Computed values

- SrCuSbSe3 in P21/m: r2SCAN+rVV10 band centre from the valence band top (filled shells, Se 4p) -3.19 eV
- Cs₂HfBr₄Cl₂ in C2/m: r2SCAN+rVV10 electron density of states mass 4.0 m_e, effective density of conduction states at 300 K 2e+20 per cm³, distance to the next conduction band 0.10 eV, hole mass 2.5 m_e, hole density of states mass 5.9 m_e, effective density of valence states at 300 K 3.6e+20 per cm³
- IrRhIn2 in P4/mmm: RPA@r2SCAN formation energy -0.33 eV/atom
- CaCu₆Al₆ in Immm: r²SCAN (remark: metallic, and in good metals electrons carry most of the heat) bulk over shear modulus 1.46, longitudinal sound speed 6.46 km/s, transverse sound speed 3.87 km/s, mean sound speed 4.28 km/s, Debye temperature 525 K, minimum lattice thermal conductivity 1.3 W/(m K)
- wurtzite GaN in P63mc, Sc on Ga's site next to interstitial H: HSE06 net spin moment (charge +1) 0 μB, net spin moment (charge -1) 0 μB
- LiRh in P-6m2: PBEsol shear modulus 53 GPa, Young's modulus 140 GPa
- BaSrZn₂O₂Te₂ in P3m1: r²SCAN mean Bader charge (Ba) 1.50 e, mean Bader charge (Sr) 1.58 e, mean Bader charge (Zn) 0.78 e, mean Bader charge (O) -1.40 e, mean Bader charge (Te) -0.92 e
- ScTi₂Ru₃ in P4/mmm: r²SCAN wavelength (dip in reflectance) 520 nm, reflectance (dip in reflectance) 54 %
- Ba₃Ga₂Si₄ in C2/m: r²SCAN elastic constant (C44) 44.3 GPa, elastic constant (C55) 40.8 GPa, elastic constant (C66) 42.6 GPa, elastic constant (C15) -10.8 GPa, elastic constant (C25) -0.6 GPa, elastic constant (C35) -4.9 GPa
- Ag₂ScF₅ in Pnma: r2SCAN shifted to the HSE06 gap onset of direct absorption at 1 per μm 4.74 eV, computed onset above band gap 0.92 eV, onset of direct absorption at 10 per μm 6.28 eV, direct absorption at 589 nm 0.00 per μm, efficiency of an ideal solar cell 0.5 μm thick by direct absorption 0.0 %
- K₃Ho₃NpS₈ in R-3m: r2SCAN+rVV10 shifted to the HSE06 gap refractive index at 589 nm (across c) 2.22, refractive index at 589 nm (along c) 2.05
- Hf₆N in P-31m: r²SCAN mean Bader basin volume (Hf) 21.0 Å³, mean Bader basin volume (N) 11.6 Å³
- MoO₃ in Pc, absolute temperature 600 K: r²SCAN lattice thermal conductivity within one 100 nm grain (a) 2.2 W/(m K), lattice thermal conductivity within one 100 nm grain (b) 2.6 W/(m K), lattice thermal conductivity within one 100 nm grain (c) 2.6 W/(m K)
- SrGa2Te4 in Cccm: Boltzmann equation in r2SCAN+rVV10 share of the lattice thermal conductivity that is tunnelling between modes at 300 K by the Boltzmann equation in r2SCAN 4.49 %, ratio of the best direction's lattice thermal conductivity to the worst's at 300 K by the Boltzmann equation in r2SCAN 1.90, lattice thermal conductivity in its worst direction at 300 K by the Boltzmann equation in r2SCAN 1.43 W/(m K), mean width of the phonons, as a share of their frequency, at 300 K by the Boltzmann equation in r2SCAN 1.40 %, mean lattice thermal conductivity at 300 K by the Boltzmann equation in r2SCAN 1.86 W/(m K), mean lattice thermal conductivity in r2SCAN with dispersion forces at 300 K in grains of 20 nm 0.870 W/(m K)
- ordered SnSe₀.₅S₀.₅ in Pmc2₁: r2SCAN+rVV10 elastic constant (C44) 22.6 GPa, elastic constant (C55) 22.7 GPa, elastic constant (C66) 36.4 GPa
- CaMnF₆ in R-3, under biaxial strain of +1.5% in the (0001) plane: HISS lowest optical phonon at the zone centre (negative if imaginary) 34.18 cm⁻¹